r2SCAN+U, with Eu²⁺ and U = 5 eV run on Eu2CoRhN2 in Pmmm, U: 5, valence: 2 finished: energy position of the topmost occupied 4f state from r²SCAN+U = -0.7 eV, position of the lowest unoccupied 4f level (r2SCAN+U) = 9.3 eV